First-principles data

DFT (r2SCAN) gives CaCoGe2 (Cmcm, No. 63) a Co–Ge nearest-neighbor distance of 2.42 Å and a Ca–Co nearest-neighbor distance of 2.94 Å.
DFT-PBEsol gives ThFe4Sb12 (Im-3) a volume of 21.6 Å³/atom.
DFT (r2SCAN) predicts that CuGa (Pnma, No. 62) has a real part of the dielectric function at 633 nm of -8.8 and an imaginary part of the dielectric function at 633 nm of 39.
DFT (r2SCAN) predicts that TaO2 (tantalum dioxide) (I4_1/a, No. 88) (temperature: 300 K) has a phonon thermal conductivity of 8.9 W m-1 K-1, an isotopically pure lattice thermal conductivity of 8.9 W m-1 K-1, a lattice contribution to the thermal conductivity with 100 nm grains of 5.7 W m-1 K-1, a lattice contribution to the thermal diffusivity of 3.3 mm²/s, a C_V of 2.72 MJ/(m³ K) and an anharmonic phonon linewidth as a percentage of phonon frequency (weighted by heat capacity) of 1.7.
DFT (r2SCAN) predicts that Ca2RuSbO6 (P2_1/c, No. 14) has a root mean square displacement (RMSD) of Sb along the crystallographic a axis at 298 K of 0.055 Å, a root-mean-square displacement of antimony atoms along b at 298 K of 0.053 Å, an rms vibrational amplitude of antimony in the c direction at 298 K of 0.055 Å, a root mean square displacement (RMSD) of O along the crystallographic a axis at 298 K of 0.079 Å, a root-mean-square displacement of oxygen atoms along b at 298 K of 0.080 Å and an rms vibrational amplitude of oxygen in the c direction at 298 K of 0.083 Å.
DFT (r2SCAN) predicts that SrHo2S4 (Pnma, No. 62) (remark: 4f levels left out) has an energy above hull (E_hull) of 0.0 meV per atom and a mass per unit volume of 5.34 g/cm3. Measurements on it find a density of 5.37 g/cm³ (CaFe2O4 type, X-ray density).
r2SCAN with spin–orbit coupling predicts that Cr2RuRh (Cm) has a Ru orbital magnetic moment (spin quantization axis along b) of 0.001 μB and a Rh orbital magnetic moment (spin quantization axis along b) of 0.002 μB.
DFT (r2SCAN) predicts that NaCaAsO4 (Pnma) (at 600 K) has an intragranular κ_lat along the a axis (grain size 100 nm) of 1.6 W m-1 K-1, a lattice thermal conductivity along the b axis within a single 100 nm grain of 1.9 W m-1 K-1 and a lattice thermal conductivity along the c axis within a single 100 nm grain of 1.8 W m-1 K-1.
r2SCAN with HSE06 band edges predicts that BAs(001) with an YPt2 overlayer (remark: this method failed its lab check) has a Schottky barrier to the conduction band of 1.13 eV and a Schottky barrier to the valence band of 0.63 eV.
DFT (r2SCAN) predicts that CrN (I41md) has a plasma energy ħω_p of 1.18 eV, a Fermi-surface rms average of v_F of 1.39 ×10⁵ m/s, an electrical resistivity times electron MFP of 54.9 ×10⁻¹⁶ Ω m², a smallest principal plasma frequency of 0.96 eV, a maximum Drude plasma frequency of 1.28 eV and a ρ × λ (best axis) of 47.4 ×10⁻¹⁶ Ω m².
DFT (r2SCAN) predicts that Rb2Ge4O7 (P-3m1) has an energy spacing of the two uppermost valence bands of 0.31 eV.
DFT-PBEsol predicts that PtPbSbO6 (P312, No. 149) has a lowest Γ-point phonon frequency excluding acoustic modes (imaginary reported as negative) of 87.89 1/cm.
DFT (r2SCAN) gives La2MgIr3Si4 (P-4m2, No. 115) a L* of 74, a colour parameter a* of 1, a b* of 9 and a C* value in CIELAB color space of 9.
hybrid DFT (HSE06) predicts that La12PdAuIn4 (P-62m, No. 189) has a D(E) averaged from about 0.4 eV below to about 0.4 eV above E_F of 1.002 states/eV per atom.
hybrid DFT (HSE06) predicts that Li2CeMoO4 (I-4m2, No. 119) has a max abs(m) in Mo atomic spheres of 1.68 μB and a max abs(m) in Ce atomic spheres of 0.91 μB.
DFT (r2SCAN) gives CaYMg2 (P4/mmm, No. 123) a saturation magnetization of 0.033 T and a degree of spin polarisation at the Fermi energy of -13 %.
r2SCAN+rVV10 predicts that K2Th2S5 (Cmce, No. 64) has a centroid of the occupied S 3p PDOS (E_VBM = 0) of -1.83 eV.
r2SCAN with HSE06 band edges gives GaP(001) with a Ga overlayer (remark: this method failed a lab check: a barrier's change between two contacts on one III–V crystal; this method failed a lab check: a barrier's change between two nitrides or other such compounds on Si or Ge) a Schottky barrier to the conduction band of 1.30 eV and a Schottky barrier to the valence band of 0.935 eV.
BEEF-vdW predicts that KLaGe2O6 (Imm2, No. 44) has a lowest Γ-point phonon frequency excluding acoustic modes (imaginary reported as negative) of 38.84 1/cm.
r2SCAN+rVV10 gives Ag2MgSiSe4 (I-42m, No. 121) an rms vibrational amplitude of selenium in the c direction at 298 K of 0.134 Å and a square root of the mean-square displacement (MSD) of Se along an axis normal to c at 298 K of 0.145 Å.
DFT (r2SCAN) predicts that Fe3Pt4Cu (P4/mmm, No. 123) has a mass per unit volume of 15.18 g/cm3, a formation energy ΔE_cp relative to the most competing phases of 14 meV per atom, a cohesive energy (E_coh) of 5.40 eV atom⁻¹ and an electronic density of states at the Fermi level N(E_F) of 0.51 per eV per atom.
DFT (r2SCAN) gives Zr2TiNiPd3As4 (Pm) an elastic tensor component C44 of 58.6 GPa, an elastic tensor component C55 of 54.2 GPa, an elastic tensor component C66 of 72.2 GPa, an elastic tensor component C15 of 0.6 GPa, an elastic tensor component C25 of -3.3 GPa and an elastic tensor component C35 of -6.9 GPa.
DFT (r2SCAN) predicts that YCo2GeB (I4mm, No. 107) has a 4d orbital population per Y atom (occupied states) of 2.1, a barycentre of the filled part of the Y 4d band referenced to the Fermi energy of -3.09 eV, a 3d orbital population per Co atom (occupied states) of 7.9, a barycentre of the filled part of the Co 3d band referenced to the Fermi energy of -2.01 eV, a 4s orbital population per Ge atom (occupied states) of 1.3 and a barycentre of the filled part of the Ge 4s band referenced to the Fermi energy of -9.42 eV.
DFT (r2SCAN) gives Pd4ZnCuAl2 (Cmmm, No. 65) a volume of 13.8 Å³/atom.